HfSi2O6 in C2 | DFT (PBEsol) | volume of the conventional unit cell: 279.6 Å³ | number of formula units Z: 2 | volume per atom: 15.53 Å³